Computed values

compound & space group & system & method & remark & defect formation energy E^f for a mid-gap Fermi level [eV] \\
\hline
SrGeO3 & P-1 & interstitial H, in the growth that favours it most & r²SCAN with HSE06 band edges & further charges may be stable & 0.30 \\
orthorhombic Dy$_{2}$OS$_{2}$ & #62 & substitutional fluorine on the oxygen site, Δμ at the growth limit of lowest defect ΔH$_{f}$ & r²SCAN with HSE06 band edges & further charges may be stable & -0.83 \\
rhombohedral HfNb$_{3}$O$_{6}$ & #148 & hydrogen interstitial, Δμ at the growth limit of lowest defect ΔH$_{f}$ & r²SCAN with HSE06 band edges & - & 0.51 \\
orthorhombic Ca$_{3}$AlP$_{3}$ & #62 & phosphorus vacancy defect, Wyckoff position 4c at (0.24, 0.25, 0.63), growth conditions giving the defect its lowest formation energy & r²SCAN with HSE06 band edges & further charges may be stable & 0.69 \\
orthorhombic MgCd$_{3}$Te$_{4}$ & #38 & substitutional fluorine on the tellurium site, Wyckoff position 2b at (0.5, 0, 0.12), most favourable chemical potential limit for the defect & r²SCAN+rVV10 with HSE06 band edges & - & 1.59 \\
trigonal Cd$_{2}$SeS & #156 & substitutional fluorine on the sulfur site, Δμ at the growth limit of lowest defect ΔH$_{f}$ & r²SCAN+rVV10 with HSE06 band edges & further charges may be stable & 0.66 \\
zinc-blende CdSe & F-43m & Br on Se's site, in the growth that favours it most & r²SCAN+rVV10 with HSE06 band edges & further charges may be stable & -0.25 \\
orthorhombic CuNbS$_{3}$ & #62 & hydrogen interstitial, Δμ at the growth limit of lowest defect ΔH$_{f}$ & r²SCAN with HSE06 band edges & - & 0.92 \\
orthorhombic ZnSnP$_{14}$ & #62 & substitutional selenium on the phosphorus site, 8d site (0.14, 0.05, 0.12), growth conditions most favorable to the defect & r²SCAN with HSE06 band edges & - & 0.96 \\
cubic indium germanate & - & oxygen vacancy defect, 48f site at (0.42, 0.12, 0.12), most favorable growth conditions for the defect & r²SCAN with HSE06 band edges & further charges may be stable & -1.54 \\
orthorhombic SnGe$_{3}$O$_{8}$ & #71 & hydrogen interstitial, Δμ at the growth limit of lowest defect ΔH$_{f}$ & r²SCAN with HSE06 band edges & - & -0.11 \\
tetragonal MgBeSi$_{2}$P$_{4}$ & #82 & substitutional carbon on the phosphorus site, Δμ at the growth limit of lowest defect ΔH$_{f}$ & r²SCAN with HSE06 band edges & further charges may be stable & 2.05 \\
low clinoenstatite magnesium metasilicate & - & substitutional chlorine on the oxygen site, 4e site, x = 0.13, y = 0.02, z = 0.74, in the growth limit that most favours the defect & r²SCAN with HSE06 band edges & - & 2.05 \\
orthorhombic HgCdS$_{2}$ & #31 & cadmium vacancy defect, Δμ at the growth limit of lowest defect ΔH$_{f}$ & r²SCAN+rVV10 with HSE06 band edges & - & 1.77 \\
monoclinic silicon diselenide (SiSe$_{2}$) & #14 & selenium-on-silicon antisite defect, 4e site, x = 0.34, y = 0.15, z = 0.72, in the growth limit that most favours the defect & r²SCAN+rVV10 with HSE06 band edges & - & 1.21 \\
trigonal MgHgS$_{2}$ & #156 & substitutional lanthanum on the mercury site, Δμ at the growth limit of lowest defect ΔH$_{f}$ & r²SCAN with HSE06 band edges & - & 0.87 \\
Zn2P2S6 & C2/m & S vacancy, site 8j at 0.25 0.33 0.25, in the growth that favours it most & r²SCAN+rVV10 with HSE06 band edges & further charges may be stable & 0.72 \\
orthorhombic strontium orthogermanate (Sr$_{2}$GeO$_{4}$) & #70 & hydrogen interstitial, Δμ at the growth limit of lowest defect ΔH$_{f}$ & r²SCAN with HSE06 band edges & further charges may be stable & 0.67 \\
hexagonal Tb$_{3}$CuSnS$_{7}$ & #173 & substitutional magnesium on the copper site, Δμ at the growth limit of lowest defect ΔH$_{f}$ & r²SCAN with HSE06 band edges & further charges may be stable & 1.04 \\
tetragonal AgZn$_{2}$InS$_{4}$ & #121 & substitutional thulium on the silver site, Δμ at the growth limit of lowest defect ΔH$_{f}$ & r²SCAN with HSE06 band edges & further charges may be stable & 1.79 \\
zinc-blende indium(III) phosphide & - & substitutional sodium on the indium site, Δμ at the growth limit of lowest defect ΔH$_{f}$ & r²SCAN+rVV10 with HSE06 band edges & further charges may be stable & 2.43 \\
alpha-magnesium antimonide & - & antimony vacancy defect, Δμ at the growth limit of lowest defect ΔH$_{f}$ & r²SCAN+rVV10 with HSE06 band edges & further charges may be stable & 1.30 \\
orthorhombic IrSbS & #61 & substitutional oxygen on the sulfur site, Δμ at the growth limit of lowest defect ΔH$_{f}$ & r²SCAN with HSE06 band edges & further charges may be stable & 1.13 \\
monoclinic Ag$_{2}$HgGeTeSe$_{3}$ & #8 & selenium vacancy defect, 2a site (0.83, 0, 0.7), most favorable growth conditions for the defect & r²SCAN+rVV10 with HSE06 band edges & further charges may be stable & 0.80 \\